First-principles data

crystal & space group & system & theory & remark & result \\
\hline
Sr$_2$PbS$_3$ & #164 & - & r2SCAN+SOC & - & hole effective mass m$_h$* harmonically averaged over directions 0.490 m_e \\
LuScS2F2 & Imma & - & r2SCAN meta-GGA & doubtful & hole effective mass m$_h$* harmonically averaged over directions 0.511 m_e \\
ZnGeF6 & P-31c & - & DFT-LDA & - & hole effective mass m$_h$* harmonically averaged over directions 3.699 m_e \\
C$_6$H$_{12}$N$_2$O$_4$Sn & #15 & - & HSE06 hybrid DFT & doubtful & hole effective mass m$_h$* harmonically averaged over directions 4.659 m_e \\
phosphorus trifluoride (PF$_3$) & #40 & +1.5% biaxial strain parallel to (100), zero out-of-plane strain & PBEsol+D3 & doubtful & hole effective mass m$_h$* harmonically averaged over directions 6.323 m_e \\
Zn2HgBeTe4 & I-4 & - & mTASK & - & hole effective mass m$_h$* harmonically averaged over directions 0.249 m_e \\
C$_6$H$_3$Cl$_3$ & #15 & - & DFT-LDA & - & hole effective mass m$_h$* harmonically averaged over directions 2.140 m_e \\
BaSrLaTaO$_6$ & #8 & - & r2SCAN meta-GGA & doubtful & hole effective mass m$_h$* harmonically averaged over directions 3.285 m_e \\
Al$_4$As$_3$Sb & #160 & under uniaxial strain of +1% in the [0001] direction & N12 & - & hole effective mass m$_h$* harmonically averaged over directions 0.256 m_e; E$_{strain}$ 0.872 meV atom⁻¹; uniaxial normal stress (compression negative) 1.221 GPa \\
CaMg$_2$WO$_6$ & #146 & - & HSE06 hybrid DFT & - & hole effective mass m$_h$* harmonically averaged over directions 2.794 m_e \\
Ir$_2$SbAsSe$_2$ & #4 & - & DFT (PBEsol) & - & hole effective mass m$_h$* harmonically averaged over directions 0.404 m_e; VRH shear modulus G 93.88 GPa; E$_{Hill}$ 235.5 GPa; ω$_{max}$(Γ) of the simulation cell 259.2 cm⁻¹; ΔE$_{mix}$ vs. P213 IrSbSe and P213 IrAsSe 28.62 meV atom⁻¹; Poisson's ratio (Voigt–Reuss–Hill average) 0.254 \\
Li$_2$MgSiS$_4$ & #82 & (001) biaxial strain, ε = -1% & HSE06 hybrid DFT & doubtful & hole effective mass m$_h$* harmonically averaged over directions 1.432 m_e \\
Al$_6$Si$_5$ & #167 & pressure: 15 GPa & SCAN & - & hole effective mass m$_h$* harmonically averaged over directions 0.368 m_e \\
Ga$_3$Al$_5$PAs$_7$ & #6 & under uniaxial strain of +0.8% in the [001] direction & DFT (PBEsol) & - & hole effective mass m$_h$* harmonically averaged over directions 0.189 m_e; E$_{strain}$ 0.531 meV atom⁻¹; uniaxial normal stress (compression negative) 0.991 GPa \\
cesium hexafluoroiodate(V) (CsIF$_6$) & #166 & - & DFT-LDA & - & hole effective mass m$_h$* harmonically averaged over directions 3.680 m_e \\
Pb2ZnS3 & Immm & - & r2SCAN meta-GGA & doubtful & hole effective mass m$_h$* harmonically averaged over directions 0.296 m_e \\
BaGe2O3 & Imma & - & DFT (PBEsol) & - & hole effective mass m$_h$* harmonically averaged over directions 0.433 m_e; VRH shear modulus G 14.33 GPa; E$_{Hill}$ 38.82 GPa; Poisson's ratio (Voigt–Reuss–Hill average) 0.355; longitudinal wave velocity of the polycrystalline aggregate 3.562 km s⁻¹ \\
TaVPt$_2$Al$_2$ & #115 & - & r2SCAN meta-GGA & doubtful: the gap is so narrow that the bands may be inverted & hole effective mass m$_h$* harmonically averaged over directions 0.212 m_e \\
NaBaBi & F-43m & - & PBEsol+D3(BJ) & doubtful & hole effective mass m$_h$* harmonically averaged over directions 0.857 m_e \\
carbon dioxide (CO$_2$) & #136 & - & PBEsol+D3(BJ) & doubtful & hole effective mass m$_h$* harmonically averaged over directions 4.307 m_e \\
MgZnHg$_4$S$_6$ & #8 & - & r2SCAN meta-GGA & - & hole effective mass m$_h$* harmonically averaged over directions 0.251 m_e \\
KIrS$_2$ & #156 & - & TASK & - & hole effective mass m$_h$* harmonically averaged over directions 1.071 m_e \\
γ-TaNO & - & - & r2SCAN meta-GGA & doubtful & hole effective mass m$_h$* harmonically averaged over directions 1.144 m_e \\
Mg$_2$SnSiP$_4$ & #82 & - & DFT-LDA & - & hole effective mass m$_h$* harmonically averaged over directions 0.443 m_e; VRH shear modulus G 30.06 GPa; E$_{Hill}$ 79.02 GPa; ω$_{max}$(Γ) of the simulation cell 467.4 cm⁻¹; ΔE$_{mix}$ vs. I$\bar{4}$2d MgSiP$_2$ and I$\bar{4}$2d MgSnP$_2$ 3.320 meV atom⁻¹; Poisson's ratio (Voigt–Reuss–Hill average) 0.314 \\
NaBaCdBi & F-43m & - & LAK & - & hole effective mass m$_h$* harmonically averaged over directions 1.050 m_e \\
CrGaB2O6 & R-3 & +1.5% uniaxial strain along [0001] & AK13 & doubtful & hole effective mass m$_h$* harmonically averaged over directions 3.467 m_e \\
Si8H19AlCl2N2 & P21 & - & rev-vdW-DF2 & - & hole effective mass m$_h$* harmonically averaged over directions 2.626 m_e \\
CaH$_4$O$_2$Br$_2$ & #12 & - & DFT (PBEsol) & - & hole effective mass m$_h$* harmonically averaged over directions 1.541 m_e \\
KNbS2 & P-6m2 & - & MGGAC & - & hole effective mass m$_h$* harmonically averaged over directions 0.576 m_e \\
Ba$_3$SrNi$_4$O$_8$ & #44 & +1% axial strain along [001] at fixed cross-section & DFT (PBEsol) & doubtful: the gap is so narrow that the bands may be inverted & hole effective mass m$_h$* harmonically averaged over directions 1.149 m_e \\
Co$_2$WSi$_3$ & #115 & - & r2SCAN meta-GGA & doubtful: the gap is so narrow that the bands may be inverted & hole effective mass m$_h$* harmonically averaged over directions 0.404 m_e \\
MgY$_2$SnO$_6$ & #148 & - & DFT (PBEsol) & - & hole effective mass m$_h$* harmonically averaged over directions 1.763 m_e; VRH shear modulus G 63.42 GPa; E$_{Hill}$ 159.8 GPa; C$_{11}$ 245.7 GPa; C$_{12}$ 110.7 GPa \\